r2SCAN run on BaPd8P2 (C2/m) finished: reflectance at 450 nm = 51 %, reflectance at 550 nm = 54 %, reflectance at 633 nm = 55 %, reflectance at 650 nm = 55 %
HSE06 + spin-orbit coupling run on Zn₂SiSe₄ (I4̄2m, No. 121), holes in the valence band finished: thermoelectric power at 300 K and a carrier density of 1e+18 cm⁻³ = 659 μV K⁻¹, thermoelectric power at 300 K and a carrier density of 1e+19 cm⁻³ = 462 μV K⁻¹, thermoelectric power at 300 K and a carrier density of 1e+20 cm⁻³ = 272 μV K⁻¹, thermoelectric power at 300 K and a carrier density of 1e+21 cm⁻³ = 120 μV K⁻¹
r2SCAN+rVV10 run on C12H9BrClN3O4 (P-1) finished: C 2p electron count per atom (filled states) = 2.6, occupied C 2p band center relative to the valence band maximum = -5.24 eV, H 1s electron count per atom (filled states) = 0.6, occupied H 1s band center relative to the valence band maximum = -6.60 eV, O 2p electron count per atom (filled states) = 4.5, occupied O 2p band center relative to the valence band maximum = -3.28 eV
r2SCAN+rVV10 run on Ca₄La₂Sb₃O₂ (I4/mmm, No. 139) finished: N_3d(EF) of Ca in states/(eV·Ca atom) = 0.061, N_5d(EF) of La in states/(eV·La atom) = 1.07, N_4f(EF) of La in states/(eV·La atom) = 0.11, N_5s(EF) of Sb in states/(eV·Sb atom) = 0.002, N_5p(EF) of Sb in states/(eV·Sb atom) = 0.038, N_2p(EF) of O in states/(eV·O atom) = 0.041
r2SCAN run on ZrPdPt4 (Cmcm) finished: CIELAB lightness L* = 80, color coordinate a* = 1, CIELAB b* = 0.00, C* value in CIELAB color space = 1
DSH run on Pb₄Cd₂Se₅Te (P3̄m1, No. 164), under biaxial strain of +1.5% in the (0001) plane finished: calculated VBM–CBM gap = 0.73 eV
BEEF-vdW run on antifluorite sodium sulfide (Fm3̄m, No. 225) finished: K0 = 30 GPa [experimental value: bulk modulus 49.4 GPa (antifluorite, isothermal, literature value used as model input)]
r2SCAN+SOC run on CuSn₂ (Fm3̄m, No. 225), (1 1 1) facet, 14.8 Å thin film finished: surface energy γ = 0.49 J/m^2
r2SCAN run on CaSbF₅ (P2₁/c, No. 14) finished: static εr = 10.8
r2SCAN with HSE06 band edges run on MgSnN₂ (magnesium tin nitride) (I4̄2d, No. 122), Co_Sn defect finished: (2+/+) charge transition level below the CBM = 1.87 eV, (+/0) charge transition level above the VBM = 1.19 eV, (+/0) charge transition level below the CBM = 0.98 eV, (0/−) charge transition level above the VBM = 1.83 eV
HSE06 run on Si2BP (P2221) finished: calculated minimum direct energy gap = 0.54 eV
r2SCAN+U run on CsTl₂UBr₆ (P2₁/c, No. 14) finished: atomic volume = 41.2 Å3/atom
HSE03 run on LaIr₂B₂N (I4/mmm, No. 139), under uniaxial strain of -0.8% in the [001] direction finished: atomic volume = 12.6 Å3/atom
r2SCAN run on TaW₂MnB₄ (Pmm2, No. 25) finished: magnitude of the Mn quadrupole coupling constant = 13.5 MHz, max. NQR freq. (Mn) = 3.69 MHz
r2SCAN+rVV10 run on C₁₆H₁₃N₃ (P1̄, No. 2) finished: B/G = 2.16, longitudinal wave speed cL = 3.82 km/s, shear wave velocity = 2.05 km/s, mean acoustic wave velocity = 2.28 km/s, θD = 326 K, minimum lattice contribution to the thermal conductivity = 1.0 W m-1 K-1
r2SCAN run on Nb₄TlS₂ (I4/mmm, No. 139) finished: D_calc = 7.72 g cm⁻³, cohesive energy = 5.44 eV per atom, electronic density of states at the Fermi level N(EF) = 0.821 per eV per atom
r2SCAN run on SrCaH₄ (P2₁/m, No. 11) finished: K0 = 43 GPa
r2SCAN run on Ni2Zn3Ge (Fd-3m) (remark: metallic, and in good metals electrons carry most of the heat) finished: electronic thermal conductivity LσT at 300 K (Wiedemann–Franz) = 43 W m-1 K-1, B/G = 2.62, longitudinal wave speed cL = 5.07 km/s, shear wave velocity = 2.55 km/s, mean acoustic wave velocity = 2.86 km/s, θD = 362 K, minimum lattice contribution to the thermal conductivity = 1.0 W m-1 K-1
r2SCAN run on NbWMo2 (Immm) finished: N_4d(EF) of Nb in states/(eV·Nb atom) = 0.31, N_5d(EF) of W in states/(eV·W atom) = 0.28, N_4d(EF) of Mo in states/(eV·Mo atom) = 0.36
r2SCAN run on BaRu₃Sn₆ (Cmcm, No. 63) finished: Sn 5p electron count per atom (filled states) = 2.6, occupied Sn 5p band center relative to the Fermi level = -2.96 eV
r2SCAN shifted to the HSE06 gap + spin-orbit coupling run on Cs₃LaBi₂S₆ (C2/m, No. 12) finished: long-wavelength limit of the optical refractive index n∞ = 2.58, high-frequency relative permittivity = 6.65, real refractive index (589 nm) = 2.92, optical anisotropy Δn in the long-wavelength limit = 0.185, birefringence (λ = 589 nm) = 0.302, energy at which direct absorption first reaches 1 per micrometre = 2.50 eV
r2SCAN run on BaSrV₄N₈ (P3̄1m, No. 162), 600 K finished: κph = 3.0 W m-1 K-1, isotopically pure lattice thermal conductivity = 3.0 W m-1 K-1, lattice contribution to the thermal conductivity with 100 nm grains = 2.5 W m-1 K-1, phonon thermal diffusivity Dph = 1.2 mm²/s, volumetric heat capacity at constant volume = 2.54 MJ/(m³ K), heat-capacity-weighted mean anharmonic linewidth relative to frequency (%) = 3.0
HSE06 run on alpha-PbO2-type germanium dioxide finished: calculated VBM–CBM gap = 4.07 eV [experimental value: GeO2 (rutile, P42/mnm): band gap 4.68 eV]
GW (G0W0@r2SCAN) run on Sr₃(BO₃)P (P6₃/mmc, No. 194) finished: calculated minimum direct energy gap = 3.75 eV, QP weight at the VBM = 0.77, spectral weight of the quasiparticle peak at the CBM = 0.81, calculated band gap with SOC = 3.51 eV, calculated lowest direct energy gap with spin–orbit effects = 3.74 eV
r2SCAN run on LiH₃As₂O₇ (C2/m, No. 12) finished: dNN(H–O) = 0.98 angstrom, dNN(As–O) = 1.63 angstrom, dNN(Li–O) = 1.98 angstrom
r2SCAN run on SrEuO(BO₃) (Pnma, No. 62) finished: electron effective mass mn* (density of states) = 8.5 mₑ, effective conduction band density of states (300 K) = 6.2e+20 cm^-3, separation between the lowest conduction band and the next one of the same spin = 0.00 eV, exchange splitting between the conduction band minima of the two spin channels = 3.27 eV, mh = 7.4 mₑ, mdh* = 4.6 mₑ
r2SCAN+rVV10 run on Sr₂CaP₂ (Cmc2₁, No. 36) finished: modulus of elasticity in shear = 23.3 GPa, modulus of elasticity in tension = 58.9 GPa, Poisson's ratio = 0.26, D_calc = 3.10 g cm⁻³, inverse volume compressibility = 40.7 GPa, universal anisotropy index (5G_V/GR + KV/KR − 6) = 0.37
WC run on RbAgTe (P6₃/mmc, No. 194) (remark: doubtful: it includes the strain energy of another functional's geometry) finished: formation energy = -0.60 eV per atom
r2SCAN+U run on ZnNiHfO₄ (Imma, No. 74) finished: K0 = 169 GPa
r2SCAN+rVV10 run on NaNbCl6 (P21/c) finished: modulus of elasticity in shear = 7.5 GPa, modulus of elasticity in tension = 19.2 GPa, Poisson's ratio = 0.28, D_calc = 2.72 g cm⁻³, inverse volume compressibility = 14.5 GPa, universal anisotropy index (5G_V/GR + KV/KR − 6) = 0.36
r2SCAN+rVV10 run on C17H9ClO3 (P-1) finished: dNN(C–H) = 1.08 angstrom, dNN(C–O) = 1.21 angstrom, first-neighbor distance r(C–C) = 1.35 angstrom, dNN(C–Cl) = 1.72 angstrom
r2SCAN+rVV10 run on Hf3Te2 (I4/mmm), Hf and Te on each other's sites, charge: 0 finished: formation energy of a close antisite pair = 3.55 eV